First-principles data

1. TlAgI₃ (P2₁/m, #11): r2SCAN+rVV10 wavelength of the dip in R(λ) 540 nm, reflectance at the local minimum of the reflection spectrum 9 %
2. C₈H₁₄O₁₀S₂ (P2₁, #4): r2SCAN+rVV10 energy offset between the first and second valence bands 0.09 eV
3. ScCoRh₂Ga₄ (R-3m, #166): r²SCAN 4s-projected electron count per Ga site in the occupied bands 1.1, EF-referenced center of mass of the occupied Ga 4s partial DOS -7.22 eV, 4p-projected electron count per Ga site in the occupied bands 2.2, EF-referenced center of mass of the occupied Ga 4p partial DOS -3.85 eV
4. Ca₂RhNiGe₂ (P-4m2, #115), Pt-on-Rh substitution (Pt_Rh), sublattice concentration 1/4: r²SCAN unit cell dimension a 4.199 Å, lattice parameter c 6.745 Å, mean dopant-site bond length (CN = 4) 2.515 Å, ΔV_atom/V_atom 0.659 %
5. LaRh₂Bi (Pnma, #62): r²SCAN Fermi-level DOS projected onto La 5d orbitals (per eV per La atom) 0.68, Fermi-level DOS projected onto La 4f orbitals (per eV per La atom) 0.077, Fermi-level DOS projected onto Rh 4d orbitals (per eV per Rh atom) 0.75, Fermi-level DOS projected onto Bi 6s orbitals (per eV per Bi atom) 0.032, Fermi-level DOS projected onto Bi 6p orbitals (per eV per Bi atom) 0.56
6. ordered ZnTe₀.₅Se₀.₅(30-1) (Cm, #8), outermost layer Zn, subsurface Zn₃Te₂Se₂, from the bulk band edges: HSE06 surface ionisation energy 5.76 eV
7. RbNbO₃ (P4mm, #99): a fit to the RPA's screening (on r2SCAN's bands) range-separation parameter μ 1.34 Å⁻¹
8. Ba3CaF8 (I4/mmm), at 300 K: r²SCAN frequency at 50% cumulative lattice thermal conductivity 40 cm-1, frequency at 90% cumulative lattice thermal conductivity 108 cm-1